Calculations on GaN covered by amorphous Hf0.1Si0.9O2 with r2SCAN with hybrid band edges (remark: a learned potential made the glass; this method failed a lab check: barrier for electrons) yield a band offset CBM(insulator) − CBM(semiconductor) of 3.75 eV.

With r2SCAN+rVV10 with HSE06 band edges, we obtain for a Pt(110) contact to MoTe2 monolayer (remark: this method failed a lab check: a barrier's change between two contacts, against spectra) an electron barrier height of 0.820 eV and a hole barrier height of 0.555 eV.

Calculations on Al(111) (Fm-3m)/MgI2(01-11) (P-3m1), coincidence cell 4 with r2SCAN+rVV10 with HSE06 band edges (remark: this method failed a lab check: a barrier's change between two metals on one substrate) yield an electron barrier height of 1.81 eV and a hole barrier height of 2.33 eV.

Calculations on NbN(10-11) (P-6m2)/AlGaN2(010) (Pmc21) [wurtzite (10-10)] with r2SCAN+rVV10 with HSE06 band edges (remark: this method failed a lab check: a barrier's change between two metals on one substrate) yield an electron barrier height of 1.71 eV and a hole barrier height of 2.68 eV.

Calculations on Rh2P(111) (Fm-3m)/YF3(101) (Pnma) with r2SCAN+rVV10 with HSE06 band edges (remark: this method failed a lab check: a barrier's change between two metals on one substrate) yield an electron barrier height of 3.65 eV and a hole barrier height of 6.67 eV.

Calculations on NiMnSb(100) (F-43m)/AgSbF6(100) (Ia-3) with r2SCAN+rVV10 with HSE06 band edges (remark: this method failed a lab check: a barrier's change between two metals on one substrate) yield an electron barrier height of 0.29 eV and a hole barrier height of 3.05 eV.

Calculations on GaN covered by amorphous Hf2Ta2O9 with r2SCAN with hybrid band edges (remark: a learned potential made the glass; this method failed a lab check: barrier for electrons) yield a band offset CBM(insulator) − CBM(semiconductor) of 1.38 eV.

With r2SCAN+rVV10 with HSE06 band edges, we obtain for Zr2Ni(110) (I4/mcm)/Na2O(111) (Fm-3m) (remark: this method failed a lab check: a barrier's change between two metals on one substrate) an electron barrier height of 0.25 eV and a hole barrier height of 3.35 eV.